First-principles data

Within vdW-DF2, Pb2Sn4ZnHgSe8 in C2/m is found to have an electronic density of states near the Fermi level (within about 0.4 eV) of 0.252 states/eV per atom.